Calculated properties

Formula	Symmetry	Functional	Remark	Result
HfMoNb2N4	Pmm2	DFT (PBE)	-	unit cell volume (Z = 1) 85.94 Å³
dipotassium ditelluride	P63/mmc	PET-OMat-S (machine-learned potential)	-	unit cell volume 343.3 Å³; number of atoms in the cell 8; volume per atom 42.91 Å³
Ti6MoCu	I4/mmm	EAM (force field)	doubtful: it relaxed to a cell whose proportions differ from the given one's by over 8%	cell volume 268.7 Å³; number of atoms in the cell 16
Ga2NbPO8	P-4	SG4	-	unit cell volume 224.1 Å³; number of atoms in the cell 12
InGa3Al2As6	Pm	DFT (PBEsol)	-	unit cell volume (12 atoms) 285.4 Å³
CaAgBi	P-62m	r2SCAN+rVV10	-	unit-cell volume (Z = 3) 233.1 Å³
Ra2CuPoO6	I4/mmm	r2SCAN meta-GGA	-	volume of the conventional unit cell 300.2 Å³; number of formula units Z 2
Sm3AuO6	P-1	HSE06 hybrid DFT	-	unit cell volume 144.2 Å³; number of atoms in the cell 10; volume per atom 14.42 Å³
ScIn3Ga4N8	P1	DFT (PBEsol)	-	unit-cell volume (16 atoms) 210.9 Å³
Pt4Ge4TeS3	R3	PET-MAD-S 1.6 (machine-learned potential)	-	unit cell volume (hexagonal axes) 655.4 Å³; number of formula units Z 3
Cu2TlAlSeS3	P1	HSEsol	-	volume of the conventional unit cell 164.0 Å³; number of formula units Z 1
TaAsO5	C2/c	DFT (PBEsol)	-	unit cell volume 387.5 Å³; number of atoms in the cell 28
thiospinel CuFeCr4S8	-	r2SCAN meta-GGA	-	conventional cell volume 972.2 Å³; number of formula units Z 4
GaAl2As2Sb	Imm2	PET-OMAD-S (machine-learned potential)	-	volume of the conventional unit cell 296.3 Å³; number of formula units Z 2
Zr2SiGeO8	I-4	DFT (PBEsol)	-	cell volume V 242.5 Å³; number of atoms in the cell 24
V6Fe4Al2B	Fd-3m	DFT (PBE)	-	volume of the conventional unit cell (104 atoms) 1266 Å³
cesium pertechnetate	I41/a	DFT (PBE)	-	cell volume V 547.4 Å³; number of atoms in the cell 24; volume per atom 22.81 Å³
HfTiRhAg3	P4mm	DFT (PBEsol)	-	cell volume V 100.0 Å³; number of formula units Z 1; volume per atom 16.67 Å³
copper(I) telluride	Cmcm	r2SCAN+rVV10	-	unit cell volume 232.2 Å³; number of formula units Z 4
hexagonal Li3P	P63/mmc	DFT (PBEsol)	-	volume of the conventional unit cell (8 atoms) 114.7 Å³
NdBiTe	P4/nmm	DFT (PBEsol)	doubtful: the run may have ended in a false, metastable or unconverged electronic or spin state	conventional cell volume (Z = 2) 178.3 Å³; volume per atom 29.72 Å³
L-SbOF	Pnma	PBE+D3(BJ)	-	volume of the unit cell (12 atoms) 197.2 Å³
Mo2OsTe4	P-1	r2SCAN meta-GGA	-	unit-cell volume 364.6 Å³; number of atoms in the cell 14
In3Se	Cmmm	r2SCAN+rVV10	-	volume of the conventional unit cell (8 atoms) 212.2 Å³
Ba3Fe4O9	Cm	r2SCAN+U	-	unit cell volume (Z = 2) 573.4 Å³
Ta2MnB2	P4/mbm	r2SCAN meta-GGA	-	conventional cell volume (10 atoms) 112.0 Å³; volume per atom 11.20 Å³
Sc2Rh3Au3	Pmmm	r2SCAN+rVV10	-	unit cell volume 127.1 Å³; number of formula units Z 1
ScIn2BN4	R3m	PET-MAD-S 1.6 (machine-learned potential)	-	conventional cell volume (hexagonal axes, Z = 3) 312.6 Å³
K3Ba2Cu2	P-6m2	DFT (PBEsol)	-	cell volume 335.6 Å³; number of formula units Z 1
WBeB4	P6/mmm	r2SCAN meta-GGA	-	conventional cell volume 48.24 Å³; number of formula units Z 1
AgZnAsO4	I-4	MACE-MPA-0 (machine-learned potential)	-	cell volume V 219.4 Å³; number of atoms in the cell 14
BaSrHfZrO6	Pmmm	PET-MAD-S 1.6 (machine-learned potential)	-	unit-cell volume 143.9 Å³; number of formula units Z 1